DFT results

Tl2TeS3 in Pnma
functional: r2SCAN+rVV10
Tl 6s orbital occupancy per atom: 1.9
band center ε_6s − E_VBM of occupied Tl states: -4.31 eV
Tl 6p orbital occupancy per atom: 1.0
Te 5s orbital occupancy per atom: 1.8
band center ε_5s − E_VBM of occupied Te states: -12.02 eV
Te 5p orbital occupancy per atom: 3.2

Na5Cr(PO4)2F2 in P-3
functional: r2SCAN+U
F 2p orbital occupancy per atom: 5.7
band center ε_2p − E_VBM of occupied F states: -4.12 eV

NiZr4(PO4)6 in Pc
functional: r2SCAN+U
O 2p orbital occupancy per atom: 5.0
band center ε_2p − E_VBM of occupied O states: -2.72 eV

C8H18Cl2N2O2Zn in P-1
functional: r2SCAN+rVV10
N 2p orbital occupancy per atom: 3.9
band center ε_2p − E_VBM of occupied N states: -5.14 eV
H 1s orbital occupancy per atom: 0.7
band center ε_1s − E_VBM of occupied H states: -5.19 eV
Zn 3d orbital occupancy per atom: 10
band center ε_3d − E_VBM of occupied Zn states: -4.99 eV